Computed values

At the DFT (PBEsol) level, In₅Ga₃P₄As₄ (space group R3m, rhombohedral) shows a unit-cell volume (hexagonal axes, 48 atoms) of 1188 Å³. According to r²SCAN+U, CrVO4 (space group C2/m) has a volume of the unit cell of 241.2 Å³ and a number of atoms in the cell of 24. According to DFT (PBEsol), Zr₃CTe (space group Cmcm, orthorhombic) has a unit-cell volume (Z = 4) of 365.4 Å³. At the r2SCAN meta-GGA level, CaB2C2 (space group I4/mcm) shows a volume of the unit cell of 210.8 Å³, a number of formula units Z of 4 and a volume per atom of 10.54 Å³. According to r2SCAN meta-GGA, RbLiPdF₆ (space group P312, trigonal) has a volume of the conventional unit cell of 145.6 Å³, a number of formula units Z of 1 and a volume per atom of 16.18 Å³. At the r²SCAN+rVV10 level, KCu₃Se₂ (space group P3̄m1, trigonal) shows a volume of the conventional unit cell (Z = 1) of 146.6 Å³. At the SevenNet-0 (machine-learned potential) level, NbMoRh₆ (space group P6̄m2, hexagonal) shows a volume of the conventional unit cell of 117.8 Å³, a number of formula units Z of 1 and a volume per atom of 14.72 Å³. At the r2SCAN meta-GGA level, HfV2NbN4 (space group P-6m2) shows a conventional cell volume of 78.69 Å³ and a number of atoms in the cell of 8.